{"formula": "Ca₂ZnN₂ (001)/LaBO₃ (101)", "xc": "r²SCAN+rVV10", "work of separation W_sep [J/m^2]": 1.10, "shortest interatomic distance across the interface [Å]": 2.36, "dipole-induced potential shift at the interface [eV]": -0.58}
{"formula": "amorphous Si₀.₅₉Ba₀.₂₈Mg₀.₁₃O₀.₇₄₆N₀.₅₆₃", "xc": "r²SCAN+rVV10", "remark": "a learned potential made the glass", "vibrational specific heat (harmonic, T = 500 K) [J g⁻¹ K⁻¹]": 0.610, "vibrational specific heat (harmonic, T = 600 K) [J g⁻¹ K⁻¹]": 0.642}